Computed values

At the r2SCAN meta-GGA level, MoMnRuAl (F-43m) shows a plasma energy of 2.82 eV, a v_F,rms of 2.78 ×10⁵ m/s and a figure of merit ρ_0λ of 19.5 ×10⁻¹⁶ Ω m².
According to r2SCAN meta-GGA, tetragonal Ba2In3Ga4Ge (P-4m2, No. 115) has a plasma energy of 4.88 eV, a v_F,rms of 9.38 ×10⁵ m/s, a figure of merit ρ_0λ of 20.4 ×10⁻¹⁶ Ω m², a minimum plasma frequency of 2.00 eV, a max. plasma freq. of 5.81 eV and a figure of merit ρλ along the optimal transport axis of 14.7 ×10⁻¹⁶ Ω m².
According to r2SCAN meta-GGA, DyIr3B2 (P6/mmm) has a plasma energy of 4.28 eV, a v_F,rms of 5.82 ×10⁵ m/s, a figure of merit ρ_0λ of 16.7 ×10⁻¹⁶ Ω m², a minimum plasma frequency of 3.33 eV, a max. plasma freq. of 5.73 eV and a figure of merit ρλ along the optimal transport axis of 9.88 ×10⁻¹⁶ Ω m².
According to r2SCAN meta-GGA, monoclinic Au8Zn2Ga (C2/m, No. 12) has a plasma energy of 6.63 eV, a v_F,rms of 10.4 ×10⁵ m/s, a figure of merit ρ_0λ of 12.3 ×10⁻¹⁶ Ω m², a minimum plasma frequency of 6.10 eV, a max. plasma freq. of 6.96 eV and a figure of merit ρλ along the optimal transport axis of 11.1 ×10⁻¹⁶ Ω m².
At the r²SCAN+rVV10 level, orthorhombic BaLa4S6 (Cmcm, No. 63) shows a plasma energy of 2.26 eV, a v_F,rms of 4.12 ×10⁵ m/s, a figure of merit ρ_0λ of 42.3 ×10⁻¹⁶ Ω m², a minimum plasma frequency of 0.45 eV, a max. plasma freq. of 2.93 eV and a figure of merit ρλ along the optimal transport axis of 25.5 ×10⁻¹⁶ Ω m².
According to r2SCAN meta-GGA, tetragonal Li2Mg2PdAuGa2 (P-4m2, No. 115) has a plasma energy of 7.08 eV, a v_F,rms of 10.6 ×10⁵ m/s, a figure of merit ρ_0λ of 10.7 ×10⁻¹⁶ Ω m², a minimum plasma frequency of 6.73 eV, a max. plasma freq. of 7.25 eV and a figure of merit ρλ along the optimal transport axis of 10.1 ×10⁻¹⁶ Ω m².
At the r²SCAN+rVV10 level, tetragonal Ba2IrPdN (P4/mmm, No. 123) shows a plasma energy of 4.00 eV, a v_F,rms of 5.32 ×10⁵ m/s, a figure of merit ρ_0λ of 20.7 ×10⁻¹⁶ Ω m², a minimum plasma frequency of 1.26 eV, a max. plasma freq. of 6.69 eV and a figure of merit ρλ along the optimal transport axis of 7.82 ×10⁻¹⁶ Ω m².
At the r2SCAN meta-GGA level, La2RuZn16 (R3m) shows a plasma energy of 2.71 eV, a v_F,rms of 3.39 ×10⁵ m/s, a figure of merit ρ_0λ of 25.0 ×10⁻¹⁶ Ω m², a minimum plasma frequency of 2.68 eV, a max. plasma freq. of 2.76 eV and a figure of merit ρλ along the optimal transport axis of 25.0 ×10⁻¹⁶ Ω m².
According to r2SCAN meta-GGA, orthorhombic La3CS2 (Fddd, No. 70) has a plasma energy of 3.16 eV, a v_F,rms of 5.61 ×10⁵ m/s, a figure of merit ρ_0λ of 28.8 ×10⁻¹⁶ Ω m², a minimum plasma frequency of 2.86 eV, a max. plasma freq. of 3.36 eV and a figure of merit ρλ along the optimal transport axis of 26.0 ×10⁻¹⁶ Ω m².
At the r2SCAN meta-GGA level, Pd8AgTe2 (Cm) shows a plasma energy of 3.56 eV, a v_F,rms of 4.01 ×10⁵ m/s, a figure of merit ρ_0λ of 16.3 ×10⁻¹⁶ Ω m², a minimum plasma frequency of 2.65 eV, a max. plasma freq. of 4.27 eV and a figure of merit ρλ along the optimal transport axis of 11.8 ×10⁻¹⁶ Ω m².
According to r2SCAN meta-GGA, monoclinic Pd13Al5 (C2/m, No. 12) has a plasma energy of 3.92 eV, a v_F,rms of 6.08 ×10⁵ m/s, a figure of merit ρ_0λ of 20.4 ×10⁻¹⁶ Ω m², a minimum plasma frequency of 3.43 eV, a max. plasma freq. of 4.28 eV and a figure of merit ρλ along the optimal transport axis of 17.8 ×10⁻¹⁶ Ω m².
At the r2SCAN meta-GGA level, hexagonal Zr6MnSe2 (P-62m, No. 189) shows a plasma energy of 2.62 eV, a v_F,rms of 2.86 ×10⁵ m/s, a figure of merit ρ_0λ of 22.6 ×10⁻¹⁶ Ω m², a minimum plasma frequency of 1.84 eV, a max. plasma freq. of 3.72 eV and a figure of merit ρλ along the optimal transport axis of 12.0 ×10⁻¹⁶ Ω m².
At the r2SCAN meta-GGA level, Ti2Rh3Pd3 (Pmmm) shows a plasma energy of 4.50 eV, a v_F,rms of 3.51 ×10⁵ m/s, a figure of merit ρ_0λ of 9.33 ×10⁻¹⁶ Ω m², a minimum plasma frequency of 3.85 eV, a max. plasma freq. of 4.89 eV and a figure of merit ρλ along the optimal transport axis of 7.72 ×10⁻¹⁶ Ω m².
According to r2SCAN meta-GGA, tetragonal SrIn2Sn2 (I4/mmm, No. 139) has a plasma energy of 6.05 eV, a v_F,rms of 11.3 ×10⁵ m/s, a figure of merit ρ_0λ of 16.5 ×10⁻¹⁶ Ω m², a minimum plasma frequency of 2.40 eV, a max. plasma freq. of 7.22 eV and a figure of merit ρλ along the optimal transport axis of 11.9 ×10⁻¹⁶ Ω m².
According to r2SCAN meta-GGA, tetragonal Ti3Co4Sn (P4/mmm, No. 123) has a plasma energy of 2.77 eV, a v_F,rms of 3.18 ×10⁵ m/s, a figure of merit ρ_0λ of 21.4 ×10⁻¹⁶ Ω m², a minimum plasma frequency of 2.59 eV, a max. plasma freq. of 3.10 eV and a figure of merit ρλ along the optimal transport axis of 16.7 ×10⁻¹⁶ Ω m².
According to r2SCAN meta-GGA, tetragonal CrFeNi2 (P4/mmm, No. 123) has a plasma energy of 3.57 eV, a v_F,rms of 3.11 ×10⁵ m/s, a figure of merit ρ_0λ of 13.2 ×10⁻¹⁶ Ω m², a minimum plasma frequency of 2.28 eV, a max. plasma freq. of 4.06 eV and a figure of merit ρλ along the optimal transport axis of 10.3 ×10⁻¹⁶ Ω m².
According to r2SCAN meta-GGA, orthorhombic Mn2Pd5Ga (Pbam, No. 55) has a plasma energy of 4.45 eV, a v_F,rms of 6.93 ×10⁵ m/s, a figure of merit ρ_0λ of 18.6 ×10⁻¹⁶ Ω m², a minimum plasma frequency of 4.24 eV, a max. plasma freq. of 4.63 eV and a figure of merit ρλ along the optimal transport axis of 18.1 ×10⁻¹⁶ Ω m².
According to r2SCAN meta-GGA, CoPd2S2 (Ibam) has a plasma energy of 2.51 eV, a v_F,rms of 2.72 ×10⁵ m/s, a figure of merit ρ_0λ of 23.3 ×10⁻¹⁶ Ω m², a minimum plasma frequency of 2.43 eV, a max. plasma freq. of 2.62 eV and a figure of merit ρλ along the optimal transport axis of 22.5 ×10⁻¹⁶ Ω m².
According to r2SCAN meta-GGA, tetragonal Hf4ZnGa11 (P4mm, No. 99) has a plasma energy of 4.61 eV, a v_F,rms of 8.08 ×10⁵ m/s, a figure of merit ρ_0λ of 19.8 ×10⁻¹⁶ Ω m², a minimum plasma frequency of 3.24 eV, a max. plasma freq. of 5.15 eV and a figure of merit ρλ along the optimal transport axis of 16.0 ×10⁻¹⁶ Ω m².
According to r2SCAN meta-GGA, orthorhombic Ca3Zn2In2 (Cmmm, No. 65) has a plasma energy of 5.35 eV, a v_F,rms of 7.65 ×10⁵ m/s, a figure of merit ρ_0λ of 13.7 ×10⁻¹⁶ Ω m², a minimum plasma frequency of 4.03 eV, a max. plasma freq. of 6.13 eV and a figure of merit ρλ along the optimal transport axis of 10.2 ×10⁻¹⁶ Ω m².
At the r2SCAN meta-GGA level, tetragonal V4Ni5Rh4 (I4/m, No. 87) shows a plasma energy of 2.26 eV, a v_F,rms of 1.54 ×10⁵ m/s, a figure of merit ρ_0λ of 16.6 ×10⁻¹⁶ Ω m², a minimum plasma frequency of 2.08 eV, a max. plasma freq. of 2.59 eV and a figure of merit ρλ along the optimal transport axis of 12.2 ×10⁻¹⁶ Ω m².
According to r2SCAN meta-GGA, hexagonal LaNiCu (P-6m2, No. 187) has a plasma energy of 4.02 eV, a v_F,rms of 4.37 ×10⁵ m/s, a figure of merit ρ_0λ of 14.1 ×10⁻¹⁶ Ω m², a minimum plasma frequency of 3.66 eV, a max. plasma freq. of 4.19 eV and a figure of merit ρλ along the optimal transport axis of 13.0 ×10⁻¹⁶ Ω m².
According to r2SCAN meta-GGA, tetragonal ordered Mg0.8Zn0.2Pd3 (P4/mmm, No. 123) has a plasma energy of 5.06 eV, a v_F,rms of 3.96 ×10⁵ m/s, a figure of merit ρ_0λ of 9.43 ×10⁻¹⁶ Ω m², a minimum plasma frequency of 4.76 eV, a max. plasma freq. of 5.21 eV and a figure of merit ρλ along the optimal transport axis of 9.12 ×10⁻¹⁶ Ω m².
According to r2SCAN meta-GGA, monoclinic La2Zn2Si (C2/m, No. 12) has a plasma energy of 2.26 eV, a v_F,rms of 2.56 ×10⁵ m/s, a figure of merit ρ_0λ of 27.0 ×10⁻¹⁶ Ω m², a minimum plasma frequency of 2.03 eV, a max. plasma freq. of 2.49 eV and a figure of merit ρλ along the optimal transport axis of 22.6 ×10⁻¹⁶ Ω m².
At the r2SCAN meta-GGA level, orthorhombic Nb3BAs (Cmcm, No. 63) shows a plasma energy of 3.75 eV, a v_F,rms of 4.18 ×10⁵ m/s, a figure of merit ρ_0λ of 15.6 ×10⁻¹⁶ Ω m², a minimum plasma frequency of 3.50 eV, a max. plasma freq. of 4.16 eV and a figure of merit ρλ along the optimal transport axis of 14.0 ×10⁻¹⁶ Ω m².
According to r2SCAN meta-GGA, La2Ag3Zn4Ga (P-4m2) has a plasma energy of 3.88 eV, a v_F,rms of 4.12 ×10⁵ m/s, a figure of merit ρ_0λ of 14.5 ×10⁻¹⁶ Ω m², a minimum plasma frequency of 2.33 eV, a max. plasma freq. of 4.46 eV and a figure of merit ρλ along the optimal transport axis of 11.2 ×10⁻¹⁶ Ω m².
At the r²SCAN+rVV10 level, MnMo6Te6 (C2/m) shows a plasma energy of 1.73 eV, a v_F,rms of 4.91 ×10⁵ m/s, a figure of merit ρ_0λ of 88.6 ×10⁻¹⁶ Ω m², a minimum plasma frequency of 0.36 eV, a max. plasma freq. of 2.87 eV and a figure of merit ρλ along the optimal transport axis of 34.3 ×10⁻¹⁶ Ω m².
At the r2SCAN meta-GGA level, orthorhombic FeB4 (iron tetraboride) (Immm, No. 71) shows a plasma energy of 3.40 eV, a v_F,rms of 4.61 ×10⁵ m/s, a figure of merit ρ_0λ of 21.9 ×10⁻¹⁶ Ω m², a minimum plasma frequency of 2.94 eV, a max. plasma freq. of 3.92 eV and a figure of merit ρλ along the optimal transport axis of 18.0 ×10⁻¹⁶ Ω m².
At the r²SCAN+rVV10 level, Ni2MnTe6 (C2/m) shows a plasma energy of 3.22 eV, a v_F,rms of 4.38 ×10⁵ m/s, a figure of merit ρ_0λ of 22.6 ×10⁻¹⁶ Ω m², a minimum plasma frequency of 2.56 eV, a max. plasma freq. of 3.80 eV and a figure of merit ρλ along the optimal transport axis of 17.0 ×10⁻¹⁶ Ω m².
According to r2SCAN meta-GGA, ZrNiSb (F-43m) has a plasma energy of 4.49 eV, a v_F,rms of 5.12 ×10⁵ m/s and a figure of merit ρ_0λ of 12.7 ×10⁻¹⁶ Ω m².
According to r2SCAN meta-GGA, hexagonal BiZr4N2S (P-6m2, No. 187) has a plasma energy of 4.02 eV, a v_F,rms of 4.82 ×10⁵ m/s, a figure of merit ρ_0λ of 16.4 ×10⁻¹⁶ Ω m², a minimum plasma frequency of 3.29 eV, a max. plasma freq. of 4.34 eV and a figure of merit ρλ along the optimal transport axis of 14.0 ×10⁻¹⁶ Ω m².
According to r2SCAN meta-GGA, orthorhombic HfP2 (hafnium diphosphide) (Pnma, No. 62) has a plasma energy of 2.09 eV, a v_F,rms of 4.88 ×10⁵ m/s, a figure of merit ρ_0λ of 60.0 ×10⁻¹⁶ Ω m², a minimum plasma frequency of 1.47 eV, a max. plasma freq. of 2.48 eV and a figure of merit ρλ along the optimal transport axis of 40.8 ×10⁻¹⁶ Ω m².